Crystal; Space group; Theory; Volume of the conventional unit cell [Å³]; Number of atoms in the cell
Cs2AuRhF6; Fm-3m; PBEsol; 691.4; 40